formula	symmetry	system	functional	remark	result
CdP2	I4122, #98	V_P center, at the allowed chemical potentials that minimize its formation energy	r²SCAN with HSE06 band edges	further charges may be stable	formation energy (charge +1, Fermi level at VBM) 0.73 eV; formation energy (charge -1, Fermi level at VBM) 3.26 eV
Zn3SnHg2S6	P1	-	PET-OMAD-S (machine-learned potential)	-	atomic volume 23 Å^3/atom
BrCeGa	P-3m1, #164	-	r²SCAN+rVV10	-	atomic volume 28 Å^3/atom
AlGa2Rh3	P4/mmm, #123	-	PBEsol	-	single-crystal elastic constant C33 296.0 GPa; single-crystal elastic constant C44 95.63 GPa; Voigt-Reuss-Hill Poisson ratio ν_VRH 0.329; v_L (polycrystal) 5.706 km s⁻¹; S-wave velocity of the polycrystalline material 2.879 km s⁻¹; θ_D from elastic constants 405.5 K
C5H6OS	P21/c, #14	-	r²SCAN+rVV10	-	S 3p orbital occupancy per atom 3.8; normalized first moment of the occupied S 3p projected density of states about the VBM -3.54 eV
InGeCrF6	P3	-0.75% uniaxial strain along [11-20]	HSE06	-	calculated energy gap 3.5 eV
FrH3Rb2	P-3m1, #164	-	r²SCAN+rVV10	-	m*_DOS (electrons) 1.2 m0; CB effective density of states at 300 K 3.2e+19 cm^-3; energy separation to the next conduction band 1.12 eV; hole mass 0.82 m0; valence band DOS mass 0.92 m0; effective DOS N_v (T = 300 K) 2.2e+19 cm^-3
InNaO12S3Zn	R3c, #161	-	r2SCAN	-	electric field gradient V_zz at Na -0.85 ×10²¹ V/m²; η_Q(Na) 0.00; magnitude of the Na quadrupole coupling constant 2.14 MHz; highest zero-field quadrupole resonance frequency of the Na nuclei 1.07 MHz; electric field gradient V_zz at Zn -0.135 ×10²¹ V/m²; η_Q(Zn) 0.00
FeMnNi8	P4/m, #83	-	r2SCAN	-	maximum atomic magnetic moment μ_max 3.55 μ_B; magnetic polarization J 1.31 T; absolute DOS spin polarization at E_F 66 %; energy of the lowest non-ferromagnetic order relative to the ferromagnetic state 37 meV per magnetic atom
GaRuY3	Fmmm, #69	-	r2SCAN	metallic, and in good metals electrons carry most of the heat	ratio of bulk to shear moduli (K/G) 2.97; longitudinal sound velocity 3.99 km s⁻¹; shear-wave speed c_s 1.92 km s⁻¹; average speed of sound 2.16 km s⁻¹; θ_Debye 224 K; κ_min 0.53 W m⁻¹ K⁻¹
Fe4Ga4GeSi	C2/m, #12	-	PBEsol+SOC	not the ground state	average DOS within approximately ±0.4 eV of the Fermi level 0.809 states/eV per atom; maximum site-projected spin moment 1.607 μ_B; largest orbital moment magnitude on any atom 0.065 μ_B
BaInKSb2	C2/m, #12	-	r²SCAN+rVV10	-	heat of formation -0.7 eV per atom
MgZr2O5	C2/m	-	r2SCAN	-	bulk modulus K 146 GPa
MoRhTi3	Cmcm, #63	(001) surface, 4.4 Å thick	r²SCAN+SOC	-	vacuum work function 4.3 eV
P-1 HZO(110)/Fm-3m gold(100) junction	-	-	r²SCAN+rVV10	this method missed its lab check	optical dielectric constant of the film along the surface normal 4.83
beryllium telluride (110) covered by nickel germanide	-	-	r2SCAN	-	interface energy 1.39 J/m^2